Computed values

| formula | symmetry | theory | remark | result |
|---|---|---|---|---|
| silicon diphosphide (SiP2) | P-42m, tetragonal | r2SCAN+rVV10 | - | volume of the conventional unit cell (21 atoms) 381.4 Å³ |
| VSn2PtSe8 | P-3m1, trigonal | r2SCAN+rVV10 | - | volume of the conventional unit cell 284.8 Å³; number of formula units Z 1; volume per atom 23.73 Å³ |
| PtAu2Fe4 | Cmmm, orthorhombic | EAM (force field) | - | volume of the conventional unit cell 184.5 Å³; number of formula units Z 2 |
| Zn4SnSiO8 | I-4 | DFT-PBEsol | - | volume of the conventional unit cell 344.7 Å³; number of formula units Z 2; volume per atom 12.31 Å³ |
| Ta5Mo4Mn | P4/mmm, tetragonal | DFT (r2SCAN) | - | volume of the conventional unit cell 161.8 Å³; number of formula units Z 1; volume per atom 16.18 Å³ |
| BeNa2GeS4 | I-4, tetragonal | PET-OMat-S (machine-learned potential) | - | volume of the conventional unit cell (16 atoms) 341.0 Å³ |
| L10 ZnPd | - | DFT (r2SCAN) | - | volume of the conventional unit cell 28.01 Å³; number of formula units Z 1 |
| In3AlP4 | R-3m, rhombohedral | DFT-PBEsol | - | volume of the conventional unit cell (hexagonal axes) 460.4 Å³; number of formula units Z 3 |
| Ti4MoBi | C2/m, monoclinic | DFT (r2SCAN) | - | volume of the conventional unit cell 213.0 Å³; number of atoms in the cell 12; volume per atom 17.75 Å³ |
| CuMnF4 | I4/mcm, tetragonal | DFT (r2SCAN) | - | volume of the conventional unit cell 268.1 Å³; number of formula units Z 4 |
| TaNbAu2 | Cmm2, orthorhombic | DFT (r2SCAN) | - | volume of the conventional unit cell 141.4 Å³; number of formula units Z 2 |
| InSb5Te9 | P3m1, trigonal | r2SCAN+D3(BJ) | - | volume of the conventional unit cell (15 atoms) 487.5 Å³ |
| H2NiSO5 | C2/c | DFT-PBE | - | volume of the conventional unit cell 354.6 Å³; number of formula units Z 4 |
| Li2TaAsO6 | P4/m, tetragonal | MS2 | - | volume of the conventional unit cell (Z = 1) 102.0 Å³; volume per atom 10.20 Å³ |
| GaY2BN4 | P3m1, trigonal | PET-OMat-S (machine-learned potential) | - | volume of the conventional unit cell 112.6 Å³; number of formula units Z 1; volume per atom 14.07 Å³ |
| WMo4Al3 | I4/mcm, tetragonal | PET-MAD-S 1.6 (machine-learned potential) | - | volume of the conventional unit cell 490.1 Å³; number of formula units Z 4 |
| HfZrW2C2N2 | C2/m, monoclinic | DFT-PBEsol | - | volume of the conventional unit cell 355.0 Å³; number of atoms in the cell 32 |
| YRe2SiC | Cmcm | PET-OMat-S (machine-learned potential) | - | volume of the conventional unit cell 314.3 Å³; number of atoms in the cell 20 |
| In3GaTe3Se | Pm, monoclinic | MACE-MPA-0+D3(BJ) (machine-learned potential) | - | volume of the conventional unit cell 519.9 Å³; number of formula units Z 2 |
| Sn4Cd2SeTe5 | P3m1 | DFT-PBEsol | - | volume of the conventional unit cell (12 atoms) 346.3 Å³; volume per atom 28.86 Å³ |
| CaThIr | P21/m, monoclinic | r2SCAN+rVV10 | - | volume of the conventional unit cell (Z = 2) 176.5 Å³ |
| GaZn5 | P-6m2 | DFT-PBEsol | - | volume of the conventional unit cell (6 atoms) 88.36 Å³; volume per atom 14.73 Å³ |
| Hf5Sn3 | P63/mcm, hexagonal | DFT (r2SCAN) | - | volume of the conventional unit cell 348.2 Å³; number of atoms in the cell 16 |
| lithium tetraselenophosphate (Li3PSe4) | Pmn21, orthorhombic | hybrid DFT (HSE06) | - | volume of the conventional unit cell (Z = 2) 371.0 Å³ |
| calcium triphosphide (CaP3) | C2/m, monoclinic | PET-OMAD-S (machine-learned potential) | - | volume of the conventional unit cell (Z = 4) 307.6 Å³; volume per atom 19.22 Å³ |
| LiSi2N3 | Cmc21, orthorhombic | r2SCAN+rVV10 | - | volume of the conventional unit cell 231.4 Å³; number of atoms in the cell 24 |
| WInO4 | Cmmm | PET-MAD-S 1.6 (machine-learned potential) | - | volume of the conventional unit cell (12 atoms) 142.9 Å³; volume per atom 11.91 Å³ |
| Mn7LiCu4 | Pmm2 | DFT-PBEsol | doubtful | volume of the conventional unit cell 134.3 Å³; number of formula units Z 1 |
| rock-salt lithium hydride | - | DFT (r2SCAN) | - | volume of the conventional unit cell (Z = 4) 64.32 Å³ |
| Li2GeTe2 | Pmn21, orthorhombic | r2SCAN+rVV10 | - | volume of the conventional unit cell (10 atoms) 237.0 Å³ |
| BiInTe2 | R-3m, rhombohedral | rev-vdW-DF2 | - | volume of the conventional unit cell (hexagonal axes) 403.1 Å³; number of atoms in the cell 12 |
| NbSn3S2Se6 | P3m1, trigonal | rVV10 | doubtful: it relaxed to a cell whose proportions differ from the given one's by over 8% | volume of the conventional unit cell (Z = 1) 292.4 Å³; volume per atom 24.37 Å³ |